Formula & Symmetry & Functional & Result \\
\hline
Ga15InTe8Se32 & I-4 & HSEsol & cell volume V 2903 Å³; number of formula units Z 2 \\
PtCo2Ir & R-3m & PET-OMat-S (machine-learned potential) & conventional cell volume (hexagonal axes) 159.3 Å³; number of formula units Z 3 \\
Ba2BiAlO6 & Fm-3m & r2SCAN meta-GGA & cell volume V 536.8 Å³; number of formula units Z 4 \\
Ga2Ca3P4 & C2/c & r2SCAN meta-GGA & cell volume (Z = 4) 803.6 Å³ \\
Heusler SnAg2Li & Fm-3m & r2SCAN meta-GGA & volume of the unit cell 290.4 Å³; number of formula units Z 4; volume per atom 18.15 Å³ \\
Sn3Zn4CdHg3PbO16 & P2 & r2SCAN meta-GGA & unit cell volume (Z = 1) 369.0 Å³ \\
CdSnSb2 & Amm2 & PET-OMat-S (machine-learned potential) & cell volume V 1169 Å³; number of formula units Z 8 \\
B2 RuTi & Pm-3m & SevenNet-0 (machine-learned potential) & unit cell volume (2 atoms) 29.38 Å³; volume per atom 14.69 Å³ \\
Mg3CdSeTeS2 & Pmm2 & PET-MAD-S 1.6 (machine-learned potential) & cell volume V (8 atoms) 213.2 Å³; volume per atom 26.65 Å³ \\
AuK3Br2 & Immm & BEEF-vdW & cell volume (12 atoms) 479.3 Å³ \\
Zr4CN3 & R-3m & r2SCAN meta-GGA & cell volume V (hexagonal axes) 295.9 Å³; number of atoms in the cell 24 \\
TiSrH4 & R-3m & HSE06 hybrid DFT & unit cell volume (hexagonal axes, Z = 3) 189.8 Å³ \\
Pt5Cu & Cmmm & r2SCAN meta-GGA & cell volume V (Z = 2) 177.0 Å³; volume per atom 14.75 Å³ \\
RbCa2TaO5 & Immm & mBEEF & volume of the conventional unit cell (18 atoms) 268.8 Å³ \\
Mg6ZrO8 & Fm-3m & r²SCAN+D3(BJ) & cell volume 622.1 Å³; number of formula units Z 4; volume per atom 10.37 Å³ \\
AlInTi4C2 & P-6m2 & MACE-MPA-0 (machine-learned potential) & unit-cell volume 116.3 Å³; number of atoms in the cell 8 \\
KRbTe3 & Cmc2_1 & r2SCAN meta-GGA & cell volume (20 atoms) 805.8 Å³ \\
Al2Ga2N2PAs & Fmm2 & HSE06 hybrid DFT & conventional cell volume (Z = 4) 498.0 Å³ \\
BiSn2K2As & Pca2_1 & r2SCAN meta-GGA & cell volume 841.2 Å³; number of atoms in the cell 24 \\
Zn8Au3CdCa4 & Cm & DFT (PBEsol) & unit-cell volume 616.2 Å³; number of formula units Z 2 \\
Ba4Ru3O10 & Cmce & B3LYP & volume of the conventional unit cell 1039 Å³; number of formula units Z 4 \\
Sn2Cd2S3Se & R3m & DFT (PBEsol) & unit cell volume (hexagonal axes) 534.5 Å³; number of formula units Z 3 \\
Al2GaZnCd & I4mm & PET-OMAD-S (machine-learned potential) & volume of the conventional unit cell (Z = 2) 184.8 Å³; volume per atom 18.48 Å³ \\
BiCd4Ag4 & I4/mmm & DFT (PBEsol) & conventional cell volume 352.8 Å³; number of formula units Z 2; volume per atom 19.60 Å³ \\